{"formula": "rhombohedral Ni3S2 (21-31) contact on rhombohedral RbDyS2 (10-14)", "xc": "r2SCAN+rVV10 with HSE06 band edges", "remark": "this method failed a lab check: a barrier's change between two metals on one substrate; 4f levels left out", "Schottky barrier to the conduction band [eV]": 2.08, "Schottky barrier to the valence band [eV]": 1.06}
{"formula": "fcc Au (111) contact on orthorhombic As2O5 (101)", "xc": "r2SCAN+rVV10 with HSE06 band edges", "remark": "this method failed a lab check: a barrier's change between two metals on one substrate", "Schottky barrier to the conduction band [eV]": 0.970, "Schottky barrier to the valence band [eV]": 2.82}
{"formula": "the interface of NiGe(010) on Ge(001)", "xc": "r2SCAN", "remark": "an idealized interface; this method failed its lab check", "Schottky barrier height for electrons [eV]": 0.35, "p-type Schottky barrier height [eV]": 0.01}
{"formula": "interface between Al and AlGaAs2 (110)", "xc": "r2SCAN with HSE06 band edges", "remark": "this method failed a lab check: a barrier's change between two contacts on one III–V crystal; this method failed a lab check: a barrier's change between two nitrides or other such compounds on Si or Ge", "Schottky barrier to the conduction band [eV]": 0.883, "Schottky barrier to the valence band [eV]": 0.856}
{"formula": "P63/mmc Ti(0001) on P-3m1 Nd2O2S(0001)", "xc": "r2SCAN+rVV10 with HSE06 band edges", "remark": "this method failed a lab check: a barrier's change between two metals on one substrate; 4f levels left out", "Schottky barrier to the conduction band [eV]": 0.666, "Schottky barrier to the valence band [eV]": 3.23}
{"formula": "orthorhombic Y4C5 (110) contact on monoclinic ZnSiO3 (110)", "xc": "r2SCAN+rVV10 with HSE06 band edges", "remark": "this method failed a lab check: a barrier's change between two metals on one substrate", "Schottky barrier to the conduction band [eV]": 1.08, "Schottky barrier to the valence band [eV]": 4.47}
{"formula": "rhombohedral Ni3S2 (01-12) contact on tetragonal Ba3In2O6 (001), fit 2", "xc": "r2SCAN+rVV10 with HSE06 band edges", "remark": "this method failed a lab check: a barrier's change between two metals on one substrate", "Schottky barrier to the conduction band [eV]": -0.133, "Schottky barrier to the valence band [eV]": 2.25}
{"formula": "interface between HfRh3 and Ge (111)", "xc": "r2SCAN with HSE06 band edges", "remark": "this method failed its lab check", "Schottky barrier to the conduction band [eV]": 0.69, "Schottky barrier to the valence band [eV]": -0.03}
{"formula": "bcc Cr (100) contact on orthorhombic PbZrO3 (001)", "xc": "r2SCAN+rVV10 with HSE06 band edges", "remark": "this method failed a lab check: a barrier's change between two metals on one substrate", "Schottky barrier to the conduction band [eV]": -0.0918, "Schottky barrier to the valence band [eV]": 3.63}
{"formula": "Fm-3m LaTe(100) on I-42m Cu2ZnGeS4(001)", "xc": "r2SCAN+rVV10 with HSE06 band edges", "remark": "this method failed a lab check: a barrier's change between two metals on one substrate", "Schottky barrier to the conduction band [eV]": 0.71, "Schottky barrier to the valence band [eV]": 0.95}
{"formula": "trigonal SiTe2 (01-11) contact on orthorhombic AlGaN2 (100) [wurtzite (11-20)]", "xc": "r2SCAN+rVV10 with HSE06 band edges", "remark": "this method failed a lab check: a barrier's change between two metals on one substrate", "Schottky barrier to the conduction band [eV]": 1.98, "Schottky barrier to the valence band [eV]": 2.41}
{"formula": "interface between V3Ir and AlGaSb2 (110)", "xc": "r2SCAN with HSE06 band edges", "remark": "this method failed its lab check", "Schottky barrier to the conduction band [eV]": 0.49, "Schottky barrier to the valence band [eV]": 0.36}